First-principles data

At the r2SCAN level, Ti2Fe2CoRhGa2 in P-4m2 shows a G-modulus of 125 GPa, an E of 308 GPa, a Poisson coefficient of 0.23, a mass density of 8.44 g cm⁻³, an inverse volume compressibility of 190 GPa and a universal elastic anisotropy index of 0.05. At the r2SCAN level, CaRh₂Ga₃ in Cmcm, orthorhombic shows a G-modulus of 39.9 GPa, an E of 105 GPa, a Poisson coefficient of 0.32, a mass density of 7.07 g cm⁻³, an inverse volume compressibility of 92.8 GPa and a universal elastic anisotropy index of 0.89.